## orthorhombic RbCsO (space group Pnma, no. 62)
r2SCAN+rVV10 results
unit-cell volume (12 atoms): 362.9 Å³
volume per atom: 30.24 Å³

## orthorhombic TiSiO$_4$ (titanium orthosilicate) (space group Cmmm, no. 65)
r2SCAN meta-GGA results
unit-cell volume: 109.4 Å³
number of formula units Z: 2

## trigonal Ru$_6$Mo$_2$H$_3$ (space group P-3m1, no. 164)
DFT (PBE) results
unit-cell volume (11 atoms): 119.6 Å³

## CsAuSe3 (space group C2/c)
r2SCAN+rVV10 results
unit-cell volume (20 atoms): 620.6 Å³